Computed values

At the r2SCAN level, AlB2-type MnB2 (at 300 K) shows a Λ_median of heat-carrying phonons of 190 nm, a median group velocity of heat-carrying phonons of 4.8 km/s and a median phonon lifetime (heat-carrying modes) of 40 ps. At the r2SCAN+rVV10 level, a rhombohedral MoS2(0001)/rhombohedral B(10-11) stack shows a closest atomic contact across the interface of 1.94 angstrom and an interface dipole of 0.124 eV. According to r2SCAN+rVV10, C5H5NICl (No. 2) has an electron effective mass at 5° from the a axis of 1.4 mₑ, an electron effective mass at 18° from c* of 3.0 mₑ and a conduction-band effective mass at 18° to the b direction of 12 mₑ. According to r2SCAN, SrCeN2 (R-3m) (at 300 K) has a lattice contribution to the thermal conductivity along a within one grain of size 100 nm of 5.3 W/m·K, a lattice thermal conductivity κL of an individual 100 nm crystallite along the b axis of 5.3 W/m·K and a single-grain lattice thermal conductivity κl (c axis, 100 nm grain) of 3.6 W/m·K. At the PBEsol level, Hf2CGe (No. 160) shows a Debye temperature (elastic) of 391.8 K. At the SevenNet-0 (machine-learned potential) level, CuAuPb2S2F2 (No. 115) shows a formation energy per atom of -0.92 eV per atom. According to PBEsol, MnTiAs2 (No. 164) has a bulk resistivity at room temperature of 33.0 uOhm cm. According to HSE06, silver at an interstitial site in amorphous Al–Mg–O (28.6 at.% Al, 14.3 at.% Mg and 57.1 at.% O) (mean over sites) (remark: this method missed its lab check; a learned potential made the glass) has an E_vert(+2→+1) referenced to the valence band maximum of 2.05 eV, an energy separation from the vertical +2 → +1 level up to the conduction band edge of 3.13 eV, an E_vert(0→+1) referenced to the valence band maximum of 2.63 eV and an energy separation from the vertical 0 → +1 level up to the conduction band edge of 2.55 eV. At the r2SCAN+rVV10 with HSE06 band edges level, cubic TiPtGe(110) with a hexagonal Si3N4(11-20) overlayer shows a barrier height for holes going from Si3N4 to TiPtGe of -2.22 eV and a barrier height for electrons going from TiPtGe to Si3N4 of 2.07 eV. According to r2SCAN, rock-salt CaO (+1% biaxial strain in the (110) plane) has a min. optical phonon freq. at Γ (imag. as negative) of 267.2 cm⁻¹. According to r2SCAN+U shifted to the HSE06 gap, SmCoB5O10 (P21/c) (remark: 4f levels left out) has a direct absorption edge (α = 1 μm⁻¹) of 5.85 eV, a calculated absorption onset energy minus bandgap of 0.83 eV, a direct absorption edge (α = 10 μm⁻¹) of 7.77 eV, an α_direct at λ = 589 nm of 0.00 per μm and a theoretical maximum power conversion efficiency of a 0.5 μm thick solar cell from direct absorption of 0.0 %. According to r2SCAN, PdIrFe (No. 129) has a density of states at the Fermi level of 0.75 per eV per atom.